Co4 Sc1 Ta1 (F4̄3m); r²SCAN; bulk modulus 185 GPa
Ba2O (P4/nmm); r²SCAN+rVV10; bulk modulus 19 GPa
N1 Sc1 Ti1 (Pnma); r²SCAN; bulk modulus 129 GPa
Cd4 Po2 S1 Se1 (Aem2); PBEsol; bulk modulus 45 GPa
LaCu3Ni4O12 (Im-3); r²SCAN+U; bulk modulus 198 GPa
B2 Mg1 (I4₁/amd); r²SCAN; bulk modulus 160 GPa [observed: B2 Mg1 (P6/mmm): bulk modulus = 151 GPa]
Ni2 Te1 Y2 (P6̄m2); r²SCAN; bulk modulus 83 GPa
Cu1 Ga5 Ti4 (P4/m); r²SCAN; bulk modulus 127 GPa
S4 Sc5 Se1 (R3̄m); MACE-MPA-0 (machine-learned potential); bulk modulus 93 GPa
Cu7 Fe1 La6 O20 Sr2 (Pm); r²SCAN+U; bulk modulus 148 GPa
Ge1 N1 Sr1 (P4/nmm); PBEsol; bulk modulus 72 GPa
Cu2HgGeTe3S (Cm); r²SCAN+rVV10; bulk modulus 59 GPa